Compound; Symmetry; Theory; Remark; Result
BaCaMgSbP; Cmc21; HSE06+SOC; -; "S_undoped(600 K) -305 uV/K; S_undoped(900 K) -222 uV/K"
MgZrPt2Sb2; I-42d, No. 122; r2SCAN+SOC; The undoped crystal's own electrons and holes change the coefficient by 10 μV/K or more up to 10¹⁹ per cm³ at 600 K and up to 10¹⁹ at 900 K, and the second set's often at heavier doping and lower temperature too. Those values hang on the gap, and on giving electrons and holes the same relaxation time. HSE06 gives these bands a gap of 0.46 eV; "intrinsic Seebeck coefficient along the a axis at 300 K -172 uV/K; intrinsic Seebeck coefficient along the a axis at 600 K -16 uV/K; intrinsic Seebeck coefficient along the a axis at 900 K 43 uV/K; Seebeck coefficient Sc of the undoped material at 300 K -36 uV/K; Seebeck coefficient Sc of the undoped material at 600 K -17 uV/K; Seebeck coefficient Sc of the undoped material at 900 K 52 uV/K"
TeSe5; C2, No. 5; HSE06+SOC; -; intrinsic thermopower along the most conductive direction at 900 K 90 uV/K
PbSnTe2; P4/mmm, No. 123; HSE06+SOC; -; "S_undoped(300 K) 4 uV/K; S_undoped(600 K) 5 uV/K; S_undoped(900 K) 23 uV/K"
PdGeO4; C2/m, No. 12; r2SCAN+SOC; -; "intrinsic thermopower along the most conductive direction at 900 K -510 uV/K; Seebeck coefficient α without doping (second most conductive axis, T = 900 K) -730 uV/K; intrinsic Seebeck coefficient along the least conductive principal axis at 900 K 1012 uV/K"
TeSe2; P-3m1; HSE06+SOC; -; "intrinsic Seebeck coefficient along the a axis at 300 K -122 uV/K; intrinsic Seebeck coefficient along the a axis at 600 K -38 uV/K; intrinsic Seebeck coefficient along the a axis at 900 K -17 uV/K; Seebeck coefficient Sc of the undoped material at 300 K -35 uV/K; Seebeck coefficient Sc of the undoped material at 600 K 39 uV/K; Seebeck coefficient Sc of the undoped material at 900 K 74 uV/K"
Bi2Se3; C2/m; HSE06+SOC; -; "S_undoped(300 K) -425 uV/K; S_undoped(600 K) -240 uV/K; S_undoped(900 K) -169 uV/K"
Rh3InSnSe2; R-3m; r2SCAN+SOC; The undoped crystal's own electrons and holes change the coefficient by 10 μV/K or more up to 10²⁰ per cm³ at 300 K, up to 10²¹ at 600 K and up to 10²¹ at 900 K, and the second set's often at heavier doping and lower temperature too. Those values, of which some even have their sign reversed, hang on the overlap, and on giving electrons and holes the same relaxation time. r2SCAN can close a real gap. HSE06 gives these bands no gap; "S_undoped(300 K) -17 uV/K; S_undoped(600 K) -17 uV/K; S_undoped(900 K) -8 uV/K"
Pd3Pb2S2; R-3m; r2SCAN+SOC; The undoped crystal's own electrons and holes change the coefficient by 10 μV/K or more up to 10²¹ per cm³ at 300 K, up to 10²¹ at 600 K and up to 10²¹ at 900 K, and the second set's often at heavier doping and lower temperature too. Those values, of which some even have their sign reversed, hang on the overlap, and on giving electrons and holes the same relaxation time. r2SCAN can close a real gap; "S_undoped(300 K) -19 uV/K; S_undoped(600 K) -32 uV/K; S_undoped(900 K) -38 uV/K"
Ba2ZnBi2; Ibam; r2SCAN+SOC; The undoped crystal's own electrons and holes change the coefficient by 10 μV/K or more up to 10²⁰ per cm³ at 300 K, up to 10²⁰ at 600 K and up to 10²⁰ at 900 K, and the second set's often at heavier doping and lower temperature too. Those values hang on the overlap, and on giving electrons and holes the same relaxation time. r2SCAN can close a real gap. HSE06 gives these bands no gap; "Seebeck coefficient Sc of the undoped material at 300 K 42 uV/K; Seebeck coefficient Sc of the undoped material at 600 K 52 uV/K; Seebeck coefficient Sc of the undoped material at 900 K 49 uV/K"
Nd2Zn6Ge3; P-62m, No. 189; r2SCAN+SOC; The undoped crystal's own electrons and holes change the coefficient by 10 μV/K or more up to 10²⁰ per cm³ at 300 K, up to 10²¹ at 600 K and up to 10²¹ at 900 K, and the second set's often at heavier doping and lower temperature too. Those values, of which some even have their sign reversed, hang on the overlap, and on giving electrons and holes the same relaxation time. r2SCAN can close a real gap; "intrinsic Seebeck coefficient along the a axis at 300 K -18 uV/K; intrinsic Seebeck coefficient along the a axis at 600 K -17 uV/K; intrinsic Seebeck coefficient along the a axis at 900 K -5 uV/K; Seebeck coefficient Sc of the undoped material at 300 K -16 uV/K; Seebeck coefficient Sc of the undoped material at 600 K -16 uV/K; Seebeck coefficient Sc of the undoped material at 900 K -14 uV/K"
HgGa4Sb4Te; R3m, No. 160; HSE06+SOC; -; "intrinsic Seebeck coefficient along the a axis at 300 K -385 uV/K; intrinsic Seebeck coefficient along the a axis at 600 K -234 uV/K; intrinsic Seebeck coefficient along the a axis at 900 K -212 uV/K"
Sr4Bi2O; I4/mmm, No. 139; HSE06+SOC; -; "intrinsic Seebeck coefficient along the a axis at 600 K -83 uV/K; intrinsic Seebeck coefficient along the a axis at 900 K -50 uV/K; Seebeck coefficient Sc of the undoped material at 900 K 86 uV/K"
MnAlSi; Pnma; r2SCAN+SOC; The undoped crystal's own electrons and holes change the coefficient by 10 μV/K or more up to 10¹⁸ per cm³ at 600 K and up to 10¹⁹ at 900 K, and the second set's often at heavier doping and lower temperature too. Those values, of which some even have their sign reversed, hang on the gap, and on giving electrons and holes the same relaxation time; "intrinsic Seebeck coefficient along the a axis at 600 K 343 uV/K; intrinsic Seebeck coefficient along the a axis at 900 K 166 uV/K; undoped b-axis Seebeck coefficient at 600 K 76 uV/K; undoped b-axis Seebeck coefficient at 900 K 20 uV/K; Seebeck coefficient Sc of the undoped material at 600 K -890 uV/K; Seebeck coefficient Sc of the undoped material at 900 K -582 uV/K"
Cd2Sn2SbAs3; C2; r2SCAN+SOC; The undoped crystal's own electrons and holes change the coefficient by 10 μV/K or more up to 10¹⁹ per cm³ at 300 K, up to 10¹⁹ at 600 K and up to 10²⁰ at 900 K, and the second set's often at heavier doping and lower temperature too. Those values, of which some even have their sign reversed, hang on the gap, and on giving electrons and holes the same relaxation time. r2SCAN usually makes a gap too narrow. HSE06 gives these bands a gap of 0.11 eV; "intrinsic Seebeck coefficient along the least conductive principal axis at 300 K -77 uV/K; intrinsic Seebeck coefficient along the least conductive principal axis at 600 K -64 uV/K; intrinsic Seebeck coefficient along the least conductive principal axis at 900 K -61 uV/K"
Ba3In2O5Te; P4/mmm, No. 123; r2SCAN+SOC; The undoped crystal's own electrons and holes change the coefficient by 10 μV/K or more up to 10¹⁹ per cm³ at 300 K, up to 10²⁰ at 600 K and up to 10²⁰ at 900 K, and the second set's often at heavier doping and lower temperature too. Those values, of which some even have their sign reversed, hang on the gap, and on giving electrons and holes the same relaxation time. r2SCAN usually makes a gap too narrow. HSE06 gives these bands a gap of 0.42 eV; "S_undoped(300 K) -58 uV/K; S_undoped(600 K) -65 uV/K; S_undoped(900 K) -64 uV/K"